Computed values

Calculations on Co2LaMn (R-3m) with r2SCAN meta-GGA yield an energy above the hull (EAH) of 219 meV/atom, a cohesion energy of 4.06 eV per atom, a density of states at the Fermi level of 1.20 per eV per atom, a band-structure Sommerfeld coefficient γ_band of 11.28 mJ/(mol K²) and a ρ_calc of 6.57 g/cm³.
Calculations on MgZrAl (P-62m) with r2SCAN meta-GGA yield an energy above the hull (EAH) of 113 meV/atom, a cohesion energy of 3.91 eV per atom, a density of states at the Fermi level of 0.58 per eV per atom, a band-structure Sommerfeld coefficient γ_band of 4.14 mJ/(mol K²) and a ρ_calc of 3.97 g/cm³.
Calculations on AuGaSc (P-62m) with r2SCAN meta-GGA yield an energy above the hull (EAH) of 10 meV/atom, a cohesion energy of 4.23 eV per atom, a density of states at the Fermi level of 0.22 per eV per atom, a band-structure Sommerfeld coefficient γ_band of 1.56 mJ/(mol K²), a ρ_calc of 9.48 g/cm³ and a formation energy E_f calculated with spin–orbit coupling (SOC) of -0.828 eV per atom.
Calculations on SmCoAsO (P4/nmm) with r2SCAN meta-GGA yield an energy above the hull (EAH) of 0.0 meV/atom, a density of states at the Fermi level of 0.23 per eV per atom, a band-structure Sommerfeld coefficient γ_band of 2.20 mJ/(mol K²), a ρ_calc of 7.78 g/cm³ and a net magnetic moment excluding 4f moments of 0.57 μB per formula unit.
With r2SCAN meta-GGA, we obtain for Cu-doped NiSn (Cu on 1/10 Ni sites) a volume change on formation from the elements of -10.2 %, a heat of formation (ΔH_form) of -0.251 eV/atom and an E_hull (compound itself excluded from the hull) of -0.00027 eV/atom.
Calculations on Cu2Ti3W (P4/mmm) with r2SCAN meta-GGA yield an energy above the hull (EAH) of 71 meV/atom, a cohesion energy of 5.02 eV per atom, a density of states at the Fermi level of 0.75 per eV per atom, a band-structure Sommerfeld coefficient γ_band of 10.56 mJ/(mol K²), a ρ_calc of 8.40 g/cm³ and a formation energy E_f calculated with spin–orbit coupling (SOC) of -0.045 eV per atom.
With PBEsol+DMFT, we obtain for Hf2Pt2Co2ZnGa (P-4m2) a γ_el of 48.960 mJ/(mol K²).
With r2SCAN meta-GGA, we obtain for LaNiPtSb2 (P4/nmm) an energy above the hull (EAH) of 44 meV/atom, a cohesion energy of 4.73 eV per atom, a density of states at the Fermi level of 0.34 per eV per atom, a band-structure Sommerfeld coefficient γ_band of 4.05 mJ/(mol K²), a ρ_calc of 9.85 g/cm³ and a formation energy E_f calculated with spin–orbit coupling (SOC) of -0.842 eV per atom.